DFT results

## FePd3PtNi3 in P-4m2, No. 115
DFT-PBEsol results
unit cell volume (Z = 1): 102.4 Å³

## K2BaO2 in P-3m1, No. 164
vdW-DF-cx results
unit cell volume: 106.1 Å³
number of atoms in the cell: 5
volume per atom: 21.23 Å³

## NbRuPtCu in Pmmm
DFT-r2SCAN results
unit cell volume (Z = 1): 57.66 Å³

## Co3NiAlSi3 in P21
DFT-r2SCAN results
unit cell volume: 173.9 Å³
number of formula units Z: 2
volume per atom: 10.87 Å³

## In5As2Sb3 in R3m
DFT-r2SCAN results
volume of the conventional unit cell (hexagonal axes): 975.1 Å³
number of atoms in the cell: 30

## MgAl3 in Pm-3m
DFT-r2SCAN results
unit cell volume (Z = 1): 68.80 Å³

## ScGe3 in Cmcm, No. 63
DFT-r2SCAN results
unit cell volume: 295.6 Å³
number of formula units Z: 4

## Li3Pd2Bi2 in R3m, No. 160
DFT-PBEsol results
unit-cell volume (hexagonal axes): 388.5 Å³
number of formula units Z: 3

## AgB in P6_3/mmc, No. 194
PET-OMAD-S (machine-learned potential) results
unit cell volume: 48.83 Å³
number of atoms in the cell: 4
volume per atom: 12.21 Å³

## In6AlSb5As2 in R3m, No. 160
DFT-PBEsol results
unit cell volume (hexagonal axes, Z = 3): 1343 Å³

## Nb4RuMo3 in P4/mmm, No. 123
r2SCAN+SOC results
cell volume V: 131.9 Å³
number of formula units Z: 1
volume per atom: 16.49 Å³

## Ti4N4SO in Cm, No. 8
DFT-r2SCAN results
cell volume V (20 atoms): 334.7 Å³
volume per atom: 16.73 Å³

## TiWSeTe3 in P3m1, No. 156
DFT (LDA) results
volume of the unit cell (Z = 1): 138.6 Å³

## La2Zr2O7 pyrochlore
MACE-MPA-0 (machine-learned potential) results
unit-cell volume (88 atoms): 1289 Å³

## SrLaAg2Ga2 in P-3m1, No. 164
SevenNet-0 (machine-learned potential) results
cell volume V (6 atoms): 154.3 Å³

## MgPt3Ag2 in P-3m1, No. 164
DFT-HSE06 results
volume of the conventional unit cell: 96.23 Å³
number of formula units Z: 1
volume per atom: 16.04 Å³

## Ta4Rh4Ga2BiSb in I-4, No. 82
PET-MAD-S 1.6 (machine-learned potential) results
volume of the unit cell: 449.8 Å³
number of formula units Z: 2
volume per atom: 18.74 Å³

## wurtzite LiBr in P63mc
PET-MAD-S 1.6+D3(BJ) (machine-learned potential) results
unit cell volume: 96.86 Å³
number of formula units Z: 2
volume per atom: 24.21 Å³

## YCu in Pm-3m, No. 221
DFT-PBEsol results
unit cell volume: 40.16 Å³
number of formula units Z: 1

## CaAg2S2 in P-3m1
DFT-r2SCAN results
unit-cell volume (5 atoms): 103.6 Å³

## MgGeSe2 in P4/mmm, No. 123
vdW-DF-cx results
unit cell volume: 87.80 Å³
number of atoms in the cell: 4

## Ac4Bi2MgO4 in I4/mmm
DFT-r2SCAN results
conventional cell volume: 511.7 Å³
number of formula units Z: 2

## Cu2ZnSiTeS3 in Cm, No. 8
DFT-r2SCAN results
cell volume V: 317.3 Å³
number of formula units Z: 2
volume per atom: 19.83 Å³

## Ga2BAl3N6 in P31m, No. 157
PET-MAD-S 1.6 (machine-learned potential) results
cell volume V (Z = 1): 118.0 Å³

## antifluorite Na2Se in Fm-3m, No. 225
vdW-DF3-opt2 results
unit-cell volume: 311.4 Å³
number of atoms in the cell: 12

## RaHfSe3 in Pnma, No. 62
DFT-r2SCAN results
cell volume V: 576.2 Å³
number of atoms in the cell: 20
volume per atom: 28.81 Å³

## CrVO4-type GaPO4
r2SCAN+D4 results
unit cell volume (Z = 4): 244.1 Å³

## ZrTaC2 in P4/mmm
LAK results
unit cell volume: 48.90 Å³
number of formula units Z: 1

## Ti10TaNb in C2/m, No. 12
DFT-PBEsol results
cell volume V: 404.0 Å³
number of formula units Z: 2

## HgZnSe2 in R3m
Stillinger-Weber (force field) results
unit cell volume (hexagonal axes): 303.3 Å³
number of formula units Z: 3
volume per atom: 25.27 Å³

## WCu5 in Cmmm, No. 65
DFT-PBEsol results
volume of the unit cell (12 atoms): 146.0 Å³
volume per atom: 12.17 Å³

## LaGeF7 in P2_1/c, No. 14
DFT-r2SCAN results
conventional cell volume (36 atoms): 529.2 Å³